DFT results

- WSe2:Ta (35% WS2, [Ta] = 10^20.61 cm⁻³, growth temperature 1100 °C, anion share 0.6): HSE06 defect energies with mass action log10 of the hole concentration in cm⁻³ 20.61, log₁₀ solid solubility (cm⁻³) 20.92, dopant supersaturation -0.215 eV
- ZrGeSb in #62, wavelength: 633, thickness: 10: PBEsol, from the optical spectrum intraband plasma frequency 3.48 eV
- PbAl2HfO6 in #121: SevenNet-l3i5 (machine-learned potential) lowest ω_opt(Γ) (< 0 if imaginary) -216.3 cm^-1
- PrRhAs in #109: DFT-r2SCAN density 8.21 g/cc, energy relative to competing phases 11 meV per atom, DOS(E_F) 0.50 per eV per atom